Calculated properties

Task: estimate the r²SCAN result for BaTiNb2O8 (C2/m).
Answer: hull distance 122 meV atom⁻¹, E_coh 6.58 eV atom⁻¹ and D_calc 4.16 g cm⁻³

Q: What does r²SCAN give for KRhF5 (Imma)?
A: The hull distance is 15 meV atom⁻¹, the E_coh is 3.71 eV atom⁻¹ and the D_calc is 3.52 g cm⁻³.